Simulation summary

Formula & Symmetry & System & Theory & Result \\
\hline
trigonal Hg$_3$Se$_2$Te & P31m & - & Stillinger-Weber (force field) & VRH shear modulus G 16.83 GPa; polycrystalline Young's modulus (Hill) 45.19 GPa; elastic constant C$_{11}$ 71.10 GPa; elastic constant C$_{12}$ 37.79 GPa; elastic constant C$_{13}$ 34.38 GPa; elastic constant C$_{33}$ 75.75 GPa \\
BaSn3Te4 & Cmmm & - & PBEsol & VRH shear modulus G 21.64 GPa; polycrystalline Young's modulus (Hill) 55.39 GPa; Poisson's ratio from the Hill-averaged bulk and shear moduli 0.280; polycrystalline P-wave velocity 3.395 km/s; transverse acoustic velocity v$_T$ in polycrystalline form 1.878 km/s \\
tetragonal La$_3$Co$_2$N$_6$ & I4/mmm & - & PET-OMat-S (machine-learned potential) & VRH shear modulus G 42.65 GPa; polycrystalline Young's modulus (Hill) 116.3 GPa; elastic constant C$_{11}$ 209.1 GPa; elastic constant C$_{12}$ 116.4 GPa; elastic constant C$_{13}$ 89.20 GPa; elastic constant C$_{33}$ 273.5 GPa \\
tetragonal Ru$_2$AlSi & P4/mmm & - & PET-OMAD-S (machine-learned potential) & VRH shear modulus G 109.9 GPa; polycrystalline Young's modulus (Hill) 282.8 GPa; elastic constant C$_{11}$ 384.3 GPa; elastic constant C$_{12}$ 145.5 GPa; elastic constant C$_{13}$ 144.8 GPa; elastic constant C$_{33}$ 353.2 GPa \\
LiLaTe2 & R-3m & - & MACE-MPA-0+D3(BJ) (machine-learned potential) & VRH shear modulus G 20.21 GPa; polycrystalline Young's modulus (Hill) 51.07 GPa; elastic constant C$_{11}$ 66.66 GPa; elastic constant C$_{12}$ 22.32 GPa; elastic constant C$_{13}$ 22.78 GPa; elastic constant C$_{33}$ 55.90 GPa \\
tetragonal ordered Ta$_{0.5}$Nb$_{0.5}$W & P4/mmm & - & PET-OMAD-S (machine-learned potential) & VRH shear modulus G 60.71 GPa; polycrystalline Young's modulus (Hill) 167.1 GPa; elastic constant C$_{11}$ 306.8 GPa; elastic constant C$_{12}$ 183.6 GPa; elastic constant C$_{13}$ 183.4 GPa; elastic constant C$_{33}$ 307.9 GPa \\
monoclinic ordered CuBSTe$_{0.5}$Se$_{0.5}$ & C2 & - & PET-OMat-S (machine-learned potential) & VRH shear modulus G 44.86 GPa; polycrystalline Young's modulus (Hill) 115.3 GPa; highest zone-center phonon frequency of the computed cell 607.2 1/cm; mixing energy relative to CuBSSe and CuBSTe in the I212121 structure 7.798 meV per atom; Poisson's ratio from the Hill-averaged bulk and shear moduli 0.286; polycrystalline P-wave velocity 5.352 km/s \\
Cu2CdGeSe2Te2 & Fmm2 & - & PET-MAD-S 1.6 (machine-learned potential) & VRH shear modulus G 20.37 GPa; polycrystalline Young's modulus (Hill) 54.29 GPa; Poisson's ratio from the Hill-averaged bulk and shear moduli 0.333; polycrystalline P-wave velocity 3.735 km/s; transverse acoustic velocity v$_T$ in polycrystalline form 1.870 km/s; θ$_D$^el 211.2 K \\
orthorhombic ordered In$_{0.25}$Sc$_{0.75}$N & Imm2 & same cell size and shape as GaSc$_3$N$_4$ & PET-MAD-S 1.6 (machine-learned potential) & VRH shear modulus G 59.49 GPa; polycrystalline Young's modulus (Hill) 162.6 GPa; Poisson's ratio from the Hill-averaged bulk and shear moduli 0.366; polycrystalline P-wave velocity 7.538 km/s; transverse acoustic velocity v$_T$ in polycrystalline form 3.463 km/s; θ$_D$^el 496.8 K \\
tetragonal Sc$_3$ZnAl$_2$ & P4/mmm & - & MACE-MPA-0 (machine-learned potential) & VRH shear modulus G 46.68 GPa; polycrystalline Young's modulus (Hill) 115.8 GPa; elastic constant C$_{11}$ 104.2 GPa; elastic constant C$_{12}$ 55.72 GPa; elastic constant C$_{13}$ 62.05 GPa; elastic constant C$_{33}$ 101.6 GPa \\
rhombohedral RbAlAsH & R3m & - & PET-MAD-S 1.6+D3(BJ) (machine-learned potential) & VRH shear modulus G 26.55 GPa; polycrystalline Young's modulus (Hill) 64.45 GPa; elastic constant C$_{11}$ 82.84 GPa; elastic constant C$_{12}$ 27.09 GPa; elastic constant C$_{13}$ 15.49 GPa; elastic constant C$_{33}$ 61.81 GPa \\
tetragonal Ag$_8$Ga & I4/mmm & - & GFN1-xTB (tight binding) & VRH shear modulus G 16.64 GPa; polycrystalline Young's modulus (Hill) 47.23 GPa; elastic constant C$_{11}$ 117.8 GPa; elastic constant C$_{12}$ 80.56 GPa; elastic constant C$_{13}$ 92.98 GPa; elastic constant C$_{33}$ 112.5 GPa \\
trigonal Co$_7$CuNi$_2$ & P3m1 & - & MACE-MPA-0 (machine-learned potential) & VRH shear modulus G 88.20 GPa; polycrystalline Young's modulus (Hill) 229.7 GPa; elastic constant C$_{11}$ 329.4 GPa; elastic constant C$_{12}$ 152.9 GPa; elastic constant C$_{13}$ 102.8 GPa; elastic constant C$_{33}$ 366.8 GPa \\
Co3Pd2 & P-3m1 & - & PET-OMat-S (machine-learned potential) & VRH shear modulus G 61.99 GPa; polycrystalline Young's modulus (Hill) 166.9 GPa; elastic constant C$_{11}$ 292.3 GPa; elastic constant C$_{12}$ 150.1 GPa; elastic constant C$_{13}$ 113.3 GPa; elastic constant C$_{33}$ 295.7 GPa \\
monoclinic PtAg$_3$ & C2/m & - & EAM (force field) & VRH shear modulus G 43.70 GPa; polycrystalline Young's modulus (Hill) 118.7 GPa; Poisson's ratio from the Hill-averaged bulk and shear moduli 0.358; polycrystalline P-wave velocity 3.820 km/s; transverse acoustic velocity v$_T$ in polycrystalline form 1.797 km/s; θ$_D$^el 239.4 K \\
Mg4Ta2O9 & P63/m & - & SevenNet-l3i5 (machine-learned potential) & VRH shear modulus G 59.29 GPa; polycrystalline Young's modulus (Hill) 152.6 GPa; elastic constant C$_{11}$ 254.4 GPa; elastic constant C$_{12}$ 113.9 GPa; elastic constant C$_{13}$ 55.16 GPa; elastic constant C$_{33}$ 164.5 GPa \\